Computed values

Within HSE06 + SOC, TlCuHfSe3 (space group Cmcm, No. 63) is found to have a undoped conductivity over relaxation time (600 K) of 0.00011 ×10¹⁸ per Ω m s and a undoped conductivity over relaxation time (900 K) of 0.0091 ×10¹⁸ per Ω m s.
Within HSE06 + SOC, Cu2MgSnTe4 (space group I-4, No. 82) is found to have a undoped conductivity over relaxation time (a, 300 K) of 4.9e-05 ×10¹⁸ per Ω m s, a undoped conductivity over relaxation time (a, 600 K) of 0.027 ×10¹⁸ per Ω m s, a undoped conductivity over relaxation time (a, 900 K) of 0.29 ×10¹⁸ per Ω m s, a undoped conductivity over relaxation time (c, 300 K) of 3.9e-05 ×10¹⁸ per Ω m s, a undoped conductivity over relaxation time (c, 600 K) of 0.020 ×10¹⁸ per Ω m s and a undoped conductivity over relaxation time (c, 900 K) of 0.21 ×10¹⁸ per Ω m s.
Sn4TeSe2S (space group P2/m) was studied in r²SCAN + SOC (remark: The undoped crystal's own electrons and holes change the coefficient by 10 μV/K or more up to 10¹⁹ per cm³ at 300 K, up to 10²⁰ at 600 K and up to 10²⁰ at 900 K, and the second set's often at heavier doping and lower temperature too. Those values, of which some even have their sign reversed, hang on the overlap, and on giving electrons and holes the same relaxation time. r2SCAN can close a real gap. HSE06 gives these bands no gap), where its undoped conductivity over relaxation time (third, 300 K) equals 12 ×10¹⁸ per Ω m s, its undoped conductivity over relaxation time (third, 600 K) equals 14 ×10¹⁸ per Ω m s and its undoped conductivity over relaxation time (third, 900 K) equals 19 ×10¹⁸ per Ω m s.
Cd3Zn2TeSe4 (space group Imm2, No. 44) was studied in HSE06 + SOC, where its undoped conductivity over relaxation time (900 K) equals 0.0028 ×10¹⁸ per Ω m s.
Within r²SCAN + SOC, Rb2PtTe2 (space group Immm, No. 71) (remark: The undoped crystal's own electrons and holes change the coefficient by 10 μV/K or more up to 10¹⁹ per cm³ at 900 K, and the second set's often at heavier doping and lower temperature too. Those values hang on the gap, and on giving electrons and holes the same relaxation time. r2SCAN usually makes a gap too narrow. HSE06 gives these bands a gap of 1.57 eV) is found to have a undoped conductivity over relaxation time (a, 600 K) of 0.00099 ×10¹⁸ per Ω m s, a undoped conductivity over relaxation time (a, 900 K) of 0.062 ×10¹⁸ per Ω m s, a undoped conductivity over relaxation time (b, 600 K) of 0.00059 ×10¹⁸ per Ω m s, a undoped conductivity over relaxation time (b, 900 K) of 0.036 ×10¹⁸ per Ω m s, a undoped conductivity over relaxation time (c, 600 K) of 1.9e-05 ×10¹⁸ per Ω m s and a undoped conductivity over relaxation time (c, 900 K) of 0.00092 ×10¹⁸ per Ω m s.
FeSi-type PtGa was studied in r²SCAN + SOC (remark: The undoped crystal's own electrons and holes change the coefficient by 10 μV/K or more up to 10²¹ per cm³ at 300 K, up to 10²¹ at 600 K and up to 10²¹ at 900 K, and the second set's often at heavier doping and lower temperature too. Those values hang on the overlap, and on giving electrons and holes the same relaxation time. HSE06 gives these bands no gap), where its undoped conductivity over relaxation time (300 K) equals 180 ×10¹⁸ per Ω m s, its undoped conductivity over relaxation time (600 K) equals 180 ×10¹⁸ per Ω m s and its undoped conductivity over relaxation time (900 K) equals 180 ×10¹⁸ per Ω m s.
BiInTe3 (space group P21/m, No. 11) was studied in HSE06 + SOC, where its undoped conductivity over relaxation time (300 K) equals 0.020 ×10¹⁸ per Ω m s, its undoped conductivity over relaxation time (600 K) equals 0.57 ×10¹⁸ per Ω m s and its undoped conductivity over relaxation time (900 K) equals 2.0 ×10¹⁸ per Ω m s.
Within r²SCAN + SOC, TlCu3Se2 (space group C2/m, No. 12) (remark: The undoped crystal's own electrons and holes change the coefficient by 10 μV/K or more up to 10¹⁹ per cm³ at 300 K, up to 10²⁰ at 600 K and up to 10²⁰ at 900 K, and the second set's often at heavier doping and lower temperature too. Those values, of which some even have their sign reversed, hang on the gap, and on giving electrons and holes the same relaxation time. r2SCAN usually makes a gap too narrow. HSE06 gives these bands a gap of 0.62 eV) is found to have a undoped conductivity over relaxation time (best conducting, 300 K) of 0.23 ×10¹⁸ per Ω m s, a undoped conductivity over relaxation time (best conducting, 600 K) of 2.9 ×10¹⁸ per Ω m s, a undoped conductivity over relaxation time (best conducting, 900 K) of 8.3 ×10¹⁸ per Ω m s, a undoped conductivity over relaxation time (second, 300 K) of 0.12 ×10¹⁸ per Ω m s, a undoped conductivity over relaxation time (second, 600 K) of 1.6 ×10¹⁸ per Ω m s and a undoped conductivity over relaxation time (second, 900 K) of 4.9 ×10¹⁸ per Ω m s.
SrWON2 (space group P1, No. 1) was studied in HSE06 + SOC, where its undoped conductivity over relaxation time (900 K) equals 0.0020 ×10¹⁸ per Ω m s.
Within r²SCAN + SOC, Ba3Si2As4 (space group C2/c, No. 15) (remark: The undoped crystal's own electrons and holes change the coefficient by 10 μV/K or more up to 10¹⁹ per cm³ at 900 K, and the second set's often at heavier doping and lower temperature too. Those values hang on the gap, and on giving electrons and holes the same relaxation time. r2SCAN usually makes a gap too narrow. HSE06 gives these bands a gap of 1.32 eV) is found to have a undoped conductivity over relaxation time (600 K) of 0.00054 ×10¹⁸ per Ω m s and a undoped conductivity over relaxation time (900 K) of 0.026 ×10¹⁸ per Ω m s.
Ca4AsNSe (space group I4mm, No. 107) was studied in HSE06 + SOC, where its undoped conductivity over relaxation time (a, 900 K) equals 0.00010 ×10¹⁸ per Ω m s and its undoped conductivity over relaxation time (c, 900 K) equals 4e-05 ×10¹⁸ per Ω m s.
Within HSE06 + SOC, Zr2SbP (space group P63/mmc, No. 194) is found to have a undoped conductivity over relaxation time (300 K) of 120 ×10¹⁸ per Ω m s, a undoped conductivity over relaxation time (600 K) of 120 ×10¹⁸ per Ω m s and a undoped conductivity over relaxation time (900 K) of 130 ×10¹⁸ per Ω m s.
Within HSE06 + SOC, InAl2Sb3 (space group Cc, No. 9) is found to have a undoped conductivity over relaxation time (900 K) of 0.0021 ×10¹⁸ per Ω m s.
thorium diselenide (space group Pnma, No. 62) was studied in r²SCAN + SOC (remark: The undoped crystal's own electrons and holes change the coefficient by 10 μV/K or more up to 10¹⁸ per cm³ at 900 K, and the second set's often at heavier doping and lower temperature too. Those values hang on the gap, and on giving electrons and holes the same relaxation time. r2SCAN usually makes a gap too narrow. HSE06 gives these bands a gap of 1.03 eV), where its undoped conductivity over relaxation time (a, 600 K) equals 0.0016 ×10¹⁸ per Ω m s, its undoped conductivity over relaxation time (a, 900 K) equals 0.042 ×10¹⁸ per Ω m s, its undoped conductivity over relaxation time (b, 600 K) equals 0.0014 ×10¹⁸ per Ω m s, its undoped conductivity over relaxation time (b, 900 K) equals 0.039 ×10¹⁸ per Ω m s, its undoped conductivity over relaxation time (c, 600 K) equals 0.0019 ×10¹⁸ per Ω m s and its undoped conductivity over relaxation time (c, 900 K) equals 0.046 ×10¹⁸ per Ω m s.
ZrSn2Se4 (space group Pbam, No. 55) was studied in r²SCAN + SOC (remark: The undoped crystal's own electrons and holes change the coefficient by 10 μV/K or more up to 10¹⁸ per cm³ at 600 K and up to 10¹⁹ at 900 K, and the second set's often at heavier doping and lower temperature too. Those values hang on the gap, and on giving electrons and holes the same relaxation time. r2SCAN usually makes a gap too narrow. HSE06 gives these bands a gap of 0.99 eV), where its undoped conductivity over relaxation time (600 K) equals 0.013 ×10¹⁸ per Ω m s and its undoped conductivity over relaxation time (900 K) equals 0.20 ×10¹⁸ per Ω m s.
Sc2Se3 (space group C2/m) was studied in r²SCAN + SOC (remark: The undoped crystal's own electrons and holes change the coefficient by 10 μV/K or more up to 10¹⁸ per cm³ at 900 K, and the second set's often at heavier doping and lower temperature too. Those values hang on the gap, and on giving electrons and holes the same relaxation time. r2SCAN usually makes a gap too narrow. HSE06 gives these bands a gap of 1.24 eV), where its undoped conductivity over relaxation time (600 K) equals 0.0029 ×10¹⁸ per Ω m s and its undoped conductivity over relaxation time (900 K) equals 0.070 ×10¹⁸ per Ω m s.
Within r²SCAN + SOC, In2S5 (space group Cc, No. 9) is found to have a undoped conductivity over relaxation time (best conducting, 900 K) of 0.0012 ×10¹⁸ per Ω m s, a undoped conductivity over relaxation time (second, 900 K) of 0.0012 ×10¹⁸ per Ω m s and a undoped conductivity over relaxation time (third, 900 K) of 0.0010 ×10¹⁸ per Ω m s.
Ca4BiAsO (space group I4mm) was studied in r²SCAN + SOC, where its undoped conductivity over relaxation time (a, 600 K) equals 0.00017 ×10¹⁸ per Ω m s, its undoped conductivity over relaxation time (a, 900 K) equals 0.0093 ×10¹⁸ per Ω m s, its undoped conductivity over relaxation time (c, 600 K) equals 2.6e-05 ×10¹⁸ per Ω m s and its undoped conductivity over relaxation time (c, 900 K) equals 0.0014 ×10¹⁸ per Ω m s.
Tl2CdSnTe4 (space group I-42m, No. 121) was studied in r²SCAN + SOC (remark: The undoped crystal's own electrons and holes change the coefficient by 10 μV/K or more up to 10¹⁸ per cm³ at 600 K and up to 10¹⁹ at 900 K, and the second set's often at heavier doping and lower temperature too. Those values, of which some even have their sign reversed, hang on the gap, and on giving electrons and holes the same relaxation time. r2SCAN usually makes a gap too narrow. HSE06 gives these bands a gap of 0.68 eV), where its undoped conductivity over relaxation time (a, 300 K) equals 0.00018 ×10¹⁸ per Ω m s, its undoped conductivity over relaxation time (a, 600 K) equals 0.054 ×10¹⁸ per Ω m s, its undoped conductivity over relaxation time (a, 900 K) equals 0.46 ×10¹⁸ per Ω m s, its undoped conductivity over relaxation time (c, 300 K) equals 0.00015 ×10¹⁸ per Ω m s, its undoped conductivity over relaxation time (c, 600 K) equals 0.043 ×10¹⁸ per Ω m s and its undoped conductivity over relaxation time (c, 900 K) equals 0.36 ×10¹⁸ per Ω m s.
Within r²SCAN + SOC, CdSbS2Br (space group C2/m) is found to have a undoped conductivity over relaxation time (best conducting, 900 K) of 0.00048 ×10¹⁸ per Ω m s, a undoped conductivity over relaxation time (second, 900 K) of 5.4e-05 ×10¹⁸ per Ω m s and a undoped conductivity over relaxation time (third, 900 K) of 3.8e-05 ×10¹⁸ per Ω m s.
Within r²SCAN + SOC, Sc2GeTe4 (space group C2/m, No. 12) (remark: The undoped crystal's own electrons and holes change the coefficient by 10 μV/K or more up to 10¹⁹ per cm³ at 600 K and up to 10²⁰ at 900 K, and the second set's often at heavier doping and lower temperature too. Those values, of which some even have their sign reversed, hang on the gap, and on giving electrons and holes the same relaxation time. r2SCAN usually makes a gap too narrow. HSE06 gives these bands a gap of 0.66 eV) is found to have a undoped conductivity over relaxation time (300 K) of 0.0025 ×10¹⁸ per Ω m s, a undoped conductivity over relaxation time (600 K) of 0.23 ×10¹⁸ per Ω m s and a undoped conductivity over relaxation time (900 K) of 1.4 ×10¹⁸ per Ω m s.
Within HSE06 + SOC, Cu2SiTe2Se (space group Cmc21) is found to have a undoped conductivity over relaxation time (a, 600 K) of 0.00066 ×10¹⁸ per Ω m s, a undoped conductivity over relaxation time (a, 900 K) of 0.024 ×10¹⁸ per Ω m s, a undoped conductivity over relaxation time (b, 600 K) of 0.00086 ×10¹⁸ per Ω m s, a undoped conductivity over relaxation time (b, 900 K) of 0.034 ×10¹⁸ per Ω m s, a undoped conductivity over relaxation time (c, 600 K) of 0.0012 ×10¹⁸ per Ω m s and a undoped conductivity over relaxation time (c, 900 K) of 0.048 ×10¹⁸ per Ω m s.
Within r²SCAN + SOC, SmMgIn (space group P-62m, No. 189) (remark: The undoped crystal's own electrons and holes change the coefficient by 10 μV/K or more up to 10²⁰ per cm³ at 300 K, up to 10²¹ at 600 K and up to 10²¹ at 900 K, and the second set's often at heavier doping and lower temperature too. Those values, of which some even have their sign reversed, hang on the overlap, and on giving electrons and holes the same relaxation time. r2SCAN can close a real gap. In the DFT code and without spin-orbit coupling, HSE06 gives these bands no gap) is found to have a undoped conductivity over relaxation time (a, 300 K) of 23 ×10¹⁸ per Ω m s, a undoped conductivity over relaxation time (a, 600 K) of 24 ×10¹⁸ per Ω m s, a undoped conductivity over relaxation time (a, 900 K) of 27 ×10¹⁸ per Ω m s, a undoped conductivity over relaxation time (c, 300 K) of 78 ×10¹⁸ per Ω m s, a undoped conductivity over relaxation time (c, 600 K) of 76 ×10¹⁸ per Ω m s and a undoped conductivity over relaxation time (c, 900 K) of 79 ×10¹⁸ per Ω m s.
chalcopyrite zinc silicon phosphide was studied in r²SCAN + SOC, where its undoped conductivity over relaxation time (a, 900 K) equals 0.00063 ×10¹⁸ per Ω m s and its undoped conductivity over relaxation time (c, 900 K) equals 0.00059 ×10¹⁸ per Ω m s.
Within r²SCAN + SOC, B20 rhodium silicide (space group P213, No. 198) (remark: The undoped crystal's own electrons and holes change the coefficient by 10 μV/K or more up to 10²¹ per cm³ at 300 K, up to 10²¹ at 600 K and up to 10²¹ at 900 K, and the second set's often at heavier doping and lower temperature too. Those values hang on the overlap, and on giving electrons and holes the same relaxation time. HSE06 gives these bands no gap) is found to have a undoped conductivity over relaxation time (300 K) of 42 ×10¹⁸ per Ω m s, a undoped conductivity over relaxation time (600 K) of 47 ×10¹⁸ per Ω m s and a undoped conductivity over relaxation time (900 K) of 54 ×10¹⁸ per Ω m s.
Within r²SCAN + SOC, ZnWN2 (space group P63/mmc) (remark: The undoped crystal's own electrons and holes change the coefficient by 10 μV/K or more up to 10¹⁸ per cm³ at 600 K and up to 10¹⁹ at 900 K, and the second set's often at heavier doping and lower temperature too. Those values, of which some even have their sign reversed, hang on the gap, and on giving electrons and holes the same relaxation time. r2SCAN usually makes a gap too narrow. HSE06 gives these bands a gap of 0.95 eV) is found to have a undoped conductivity over relaxation time (300 K) of 0.00022 ×10¹⁸ per Ω m s, a undoped conductivity over relaxation time (600 K) of 0.067 ×10¹⁸ per Ω m s and a undoped conductivity over relaxation time (900 K) of 0.57 ×10¹⁸ per Ω m s.
AgCuIn2Te4 (space group I-42m, No. 121) was studied in r²SCAN + SOC (remark: The undoped crystal's own electrons and holes change the coefficient by 10 μV/K or more up to 10¹⁸ per cm³ at 300 K, up to 10¹⁹ at 600 K and up to 10²⁰ at 900 K, and the second set's often at heavier doping and lower temperature too. Those values, of which some even have their sign reversed, hang on the gap, and on giving electrons and holes the same relaxation time. r2SCAN usually makes a gap too narrow. HSE06 gives these bands a gap of 0.52 eV), where its undoped conductivity over relaxation time (300 K) equals 0.12 ×10¹⁸ per Ω m s, its undoped conductivity over relaxation time (600 K) equals 0.70 ×10¹⁸ per Ω m s and its undoped conductivity over relaxation time (900 K) equals 2.0 ×10¹⁸ per Ω m s.
Within HSE06 + SOC, 6R-CaSi2 (space group R-3m) is found to have a undoped conductivity over relaxation time (300 K) of 140 ×10¹⁸ per Ω m s, a undoped conductivity over relaxation time (600 K) of 140 ×10¹⁸ per Ω m s and a undoped conductivity over relaxation time (900 K) of 140 ×10¹⁸ per Ω m s.
Within r²SCAN + SOC, La3Ga4Cl (space group I4/mcm, No. 140) (remark: The undoped crystal's own electrons and holes change the coefficient by 10 μV/K or more up to 10²¹ per cm³ at 300 K, up to 10²¹ at 600 K and up to 10²¹ at 900 K, and the second set's often at heavier doping and lower temperature too. Those values, of which some even have their sign reversed, hang on the overlap, and on giving electrons and holes the same relaxation time. r2SCAN can close a real gap. HSE06 gives these bands no gap) is found to have a undoped conductivity over relaxation time (300 K) of 140 ×10¹⁸ per Ω m s, a undoped conductivity over relaxation time (600 K) of 130 ×10¹⁸ per Ω m s and a undoped conductivity over relaxation time (900 K) of 130 ×10¹⁸ per Ω m s.
Within r²SCAN + SOC, CuGaTeSe (space group I212121, No. 24) (remark: The undoped crystal's own electrons and holes change the coefficient by 10 μV/K or more up to 10¹⁸ per cm³ at 600 K and up to 10¹⁹ at 900 K, and the second set's often at heavier doping and lower temperature too. Those values, of which some even have their sign reversed, hang on the gap, and on giving electrons and holes the same relaxation time. r2SCAN usually makes a gap too narrow. HSE06 gives these bands a gap of 1.09 eV) is found to have a undoped conductivity over relaxation time (c, 300 K) of 0.00012 ×10¹⁸ per Ω m s, a undoped conductivity over relaxation time (c, 600 K) of 0.032 ×10¹⁸ per Ω m s and a undoped conductivity over relaxation time (c, 900 K) of 0.26 ×10¹⁸ per Ω m s.
BaMgSnSb2 (space group Cmc21, No. 36) was studied in r²SCAN + SOC (remark: The undoped crystal's own electrons and holes change the coefficient by 10 μV/K or more up to 10²¹ per cm³ at 300 K, up to 10²¹ at 600 K and up to 10²¹ at 900 K, and the second set's often at heavier doping and lower temperature too. Those values, of which some even have their sign reversed, hang on the overlap, and on giving electrons and holes the same relaxation time. r2SCAN can close a real gap. HSE06 gives these bands no gap), where its undoped conductivity over relaxation time (300 K) equals 38 ×10¹⁸ per Ω m s, its undoped conductivity over relaxation time (600 K) equals 40 ×10¹⁸ per Ω m s and its undoped conductivity over relaxation time (900 K) equals 41 ×10¹⁸ per Ω m s.
Within HSE06 + SOC, AlSiP (space group R3m, No. 160) is found to have a undoped conductivity over relaxation time (900 K) of 0.00032 ×10¹⁸ per Ω m s.